First-principles data

* Cu3NbSe3S (space group R3m), -1% biaxial strain in the (11-20) plane: r²SCAN directionally averaged hole effective mass (harmonic mean) 0.628 m₀, E_strain 1.126 meV/atom, ⟨σ_∥⟩ (tension positive) -0.826 GPa
* ScAlN2 (space group P-4m2): PBEsol directionally averaged hole effective mass (harmonic mean) 1.862 m₀
* B3 aluminium arsenide, at 4 GPa: PBEsol directionally averaged hole effective mass (harmonic mean) 0.248 m₀, G_VRH 39.64 GPa, Young's modulus E in the Hill approximation 103.5 GPa, elastic stiffness coefficient c11 123.4 GPa, elastic stiffness coefficient c12 71.61 GPa [observed: AlAs (F-43m) at ambient pressure: shear modulus = 44 GPa, Young's modulus = 116 GPa, C11 = 120 GPa; AlAs (zincblende, F-43m) at ambient pressure: C12 = 57.5 GPa]
* In2AlGaS6 (space group P1): LDA directionally averaged hole effective mass (harmonic mean) 1.248 m₀
* CaGeN2 (space group R-3m): PBEsol directionally averaged hole effective mass (harmonic mean) 0.819 m₀
* Mg2Hg3Te5 (space group Imm2): PBEsol directionally averaged hole effective mass (harmonic mean) 0.096 m₀
* YScInN3 (space group Imm2): PBEsol (remark: doubtful) directionally averaged hole effective mass (harmonic mean) 0.617 m₀
* Al3As2P (space group Cmc21): SCAN directionally averaged hole effective mass (harmonic mean) 0.365 m₀
* HfSiC2 (space group P3m1), +3% uniaxial strain along [1-100]: LDA directionally averaged hole effective mass (harmonic mean) 0.928 m₀, E_strain 7.133 meV/atom, applied uniaxial stress (σ > 0 for tension) 5.965 GPa
* SnSi9 (space group I-4): PBEsol directionally averaged hole effective mass (harmonic mean) 0.209 m₀, G_VRH 56.02 GPa, Young's modulus E in the Hill approximation 138.2 GPa, elastic stiffness coefficient c11 151.4 GPa, elastic stiffness coefficient c12 48.98 GPa
* GaAlP2 (space group P-4m2): PBE directionally averaged hole effective mass (harmonic mean) 0.280 m₀
* 2H-tin(IV) sulfide, -1% biaxial strain in the (0001) plane: PBE+D3 directionally averaged hole effective mass (harmonic mean) 0.782 m₀, E_strain 2.100 meV/atom, ⟨σ_∥⟩ (tension positive) -1.464 GPa
* NaCl-type strontia, +0.75% biaxial strain in the (001) plane: PBEsol directionally averaged hole effective mass (harmonic mean) 0.822 m₀, E_strain 1.118 meV/atom, ⟨σ_∥⟩ (tension positive) 1.468 GPa
* perovskite KZnF3 (space group Pm-3m): r²SCAN (remark: doubtful) directionally averaged hole effective mass (harmonic mean) 1.124 m₀
* rosiaite (lead metaantimonate), -1% biaxial strain in the (0001) plane: PBEsol directionally averaged hole effective mass (harmonic mean) 0.657 m₀, E_strain 2.648 meV/atom, ⟨σ_∥⟩ (tension positive) -2.743 GPa
* rock-salt SrTe (space group Fm-3m): GLLB-SC directionally averaged hole effective mass (harmonic mean) 0.414 m₀
* HfZr3O8 (space group C2/m), at 4 GPa: LDA (remark: doubtful) directionally averaged hole effective mass (harmonic mean) 0.700 m₀
* MgSiS3 (space group R-3): LDA directionally averaged hole effective mass (harmonic mean) 0.652 m₀
* wurtzite cadmium(II) sulfide, at 6 GPa: PBEsol directionally averaged hole effective mass (harmonic mean) 0.333 m₀ [observed: CdS (wurtzite, P63mc) at ambient pressure: hole mass = 0.8 m_e]
* Zr2N2S (space group P-3m1), +1% biaxial strain in the (0001) plane: WC directionally averaged hole effective mass (harmonic mean) 0.424 m₀
* BaSrF2Cl2 (space group R-3m): PBEsol (remark: doubtful) directionally averaged hole effective mass (harmonic mean) 3.972 m₀
* WMo3Te8 (space group Pmm2), -0.8% biaxial strain in the (010) plane: rev-vdW-DF2 (remark: doubtful) directionally averaged hole effective mass (harmonic mean) 0.660 m₀
* antifluorite dilithium telluride: LDA (VWN) directionally averaged hole effective mass (harmonic mean) 0.451 m₀
* Pb5Ge3Se8, two-dimensional (2D) nanosheet: PBE directionally averaged hole effective mass (harmonic mean) 0.289 m₀, enthalpy of mixing from the two-dimensional end members GeSe and PbSe of the same structure type 22.55 meV/atom
* rock-salt calcium sulphide (space group Fm-3m), +1.5% biaxial strain in the (001) plane: PBEsol directionally averaged hole effective mass (harmonic mean) 0.481 m₀, G_VRH 39.77 GPa, Young's modulus E in the Hill approximation 96.31 GPa, E_strain 4.523 meV/atom, ⟨σ_∥⟩ (tension positive) 2.098 GPa
* NaInO2 (sodium indate) (space group R-3m), -2.25% uniaxial strain along [0001], other dimensions held: GLLB-SC (remark: doubtful) directionally averaged hole effective mass (harmonic mean) 1.788 m₀
* HgF2 (space group Fm-3m), at 1.5 GPa: r²SCAN directionally averaged hole effective mass (harmonic mean) 2.490 m₀
* NaNCO (space group R3m), +2% biaxial strain in the (0001) plane: GLLB-SC directionally averaged hole effective mass (harmonic mean) 2.438 m₀
* Al4PAs3 (space group I-42m): PBEsol directionally averaged hole effective mass (harmonic mean) 0.259 m₀, G_VRH 40.90 GPa, Young's modulus E in the Hill approximation 104.0 GPa, elastic stiffness coefficient c11 112.6 GPa, elastic stiffness coefficient c12 57.32 GPa
* α-quartz silicon dioxide: PBEsol (remark: doubtful) directionally averaged hole effective mass (harmonic mean) 3.294 m₀
* CuAu-ordered GaAlN2 (space group P-4m2), +1.6% biaxial strain in the (001) plane: PBEsol directionally averaged hole effective mass (harmonic mean) 0.524 m₀, G_VRH 110.2 GPa, Young's modulus E in the Hill approximation 275.4 GPa, elastic stiffness coefficient c11 364.5 GPa, elastic stiffness coefficient c12 48.62 GPa
* rock-salt lithium chloride (space group Fm-3m), +1.2% biaxial strain in the (001) plane: LDA (remark: doubtful) directionally averaged hole effective mass (harmonic mean) 1.097 m₀